compound; symmetry; system; method; remark; result
Fe4Pt3Pd2; C2/m; -; r²SCAN+rVV10; -; volume 13.9 Å³/atom
Pd₃Sb; #139; -; r2SCAN; -; "states at the Fermi level per eV per atom of its element (Pd 4d) 0.17; states at the Fermi level per eV per atom of its element (Sb 5s) 0.066; states at the Fermi level per eV per atom of its element (Sb 5p) 0.24"
Au (110)/1L HfSe₂ contact; -; -; r²SCAN+rVV10; -; "unrelaxed work of separation 0.720 J/m²; spacing 2.51 Å; work function of the contact 5.02 eV; change of vacuum level on adding the sheet -0.129 eV"
InZr₃N₂; #194; -; the RPA on the bulk modulus (on r²SCAN's orbitals); -; bulk modulus by the RPA 177 GPa
indium monosulfide; #187; -; r²SCAN+rVV10; -; "bulk over shear modulus 1.79; longitudinal sound speed 3.42 km/s; transverse sound speed 1.94 km/s; mean sound speed 2.16 km/s; Debye temperature 216 K; minimum lattice thermal conductivity 0.46 W/(m K)"
Ba₂AuBi; #225; -; HSE06; without LO-TO splitting; highest zone-center phonon 84 cm-1
Ti₂VNi₃; #166; -1% axial strain in the [1-100] direction; r2SCAN; -; volume 12.8 Å³/atom
LaAg₆In₆; #71; -; r2SCAN; -; "elastic constant (C11) 115 GPa; elastic constant (C12) 49.8 GPa; elastic constant (C13) 56.0 GPa; elastic constant (C22) 148 GPa; elastic constant (C23) 45.6 GPa; elastic constant (C33) 135 GPa"
NaTl₃Cu₄Te₂O₁₂; #12; calculated at 300 K; r2SCAN; -; "median free path (heat carriers) 1.2 nm; median speed (heat carriers) 1.3 km/s; median lifetime (heat carriers) 0.94 ps"
Sr₂In₃Bi₂; #12; -; r²SCAN+rVV10; -; "shear modulus 8.4 GPa; Young's modulus 23.4 GPa; Poisson ratio 0.39; density 7.02 g/cm³; hydrostatic bulk modulus 36.2 GPa; universal anisotropy index 3.5"
tetragonal Zr₂Fe (101) surface; -; Zr-terminated, with Fe beneath; r2SCAN; -; tensile surface stress averaged over directions 1.2 N/m
magnesium metaborate; #14; ion: O, by: vacancy, directions: 1; r²SCAN (on a learned potential's structures, which DFT didn't relax again where its forces were small, with any size correction from that potential's own relaxations); -; migration barrier for O by vacancies along the easiest path 1.02 eV
Cs2CuAlCl2F4; P21/m; -; HSE06; -; calculated band gap 4.88 eV
C₃₄H₄₂N₆NiS₄; #2; pressurized to 2 GPa; rVV10; doubtful: the cell isn't fully relaxed; lowest optical phonon at the zone centre (negative if imaginary) 31.32 cm⁻¹
HAlSeO₅; #15; at the lattice parameters of HAlSO₅; DSH; -; calculated smallest direct gap 8.002 eV
ScSbTe (010) surface; #62; film 8.1 angstroms in thickness; HSE06; doubtful; calculated band gap 0.26 eV
Co2AgNi; P4/mmm; -; PBEsol; -; "orbital moment of the most magnetic element 0.104 μB; Poisson's ratio (Hill average) 0.313; longitudinal speed of sound in a polycrystal 5.500 km/s; transverse speed of sound in a polycrystal 2.870 km/s; elastic Debye temperature 417.9 K"
LiSiBO₄; #82; mobile electrons; r²SCAN+SOC; -; "highest power factor over relaxation time (300 K) 3.1 ×10¹⁰ W/(m K² s); highest power factor over relaxation time (600 K) 8.7 ×10¹⁰ W/(m K² s); highest power factor over relaxation time (900 K) 16 ×10¹⁰ W/(m K² s)"
MgScRuCu; #216; -; PBEsol; -; elastic Debye temperature 341.0 K
IrCu₇; #225; -; r2SCAN; -; formation energy 0.03 eV/atom
Mn7(PO4)6; P-1; -; r²SCAN+U shifted to the HSE06 gap; -; "calculated onset above band gap 0.24 eV; onset of direct absorption at 10 per μm 2.92 eV; direct absorption at 589 nm 2.6 per μm; efficiency of an ideal solar cell 0.5 μm thick by direct absorption 18.6 %"
double perovskite Sr₂InReO₆; -; -; r2SCAN; -; "rms displacement at 298 K (Sr, a) 0.086 Å; rms displacement at 298 K (Sr, b) 0.088 Å; rms displacement at 298 K (Sr, c) 0.085 Å; rms displacement at 298 K (In, a) 0.061 Å; rms displacement at 298 K (In, b) 0.059 Å; rms displacement at 298 K (In, c) 0.060 Å"
Ca₂YPaSb₄; #10; -; r²SCAN+rVV10 shifted to the HSE06 gap; -; "refractive index at long wavelengths 4.05; electronic permittivity 16.4; refractive index at 589 nm 3.38; birefringence at long wavelengths 0.321; birefringence at 589 nm 0.278; onset of direct absorption at 1 per μm 0.66 eV"
Sr₂Ag₃In₄Ga; #115; -; r2SCAN; -; "width of hyperbolic range 0.00 eV; mean interband ε2 from 800 to 2500 nm 35"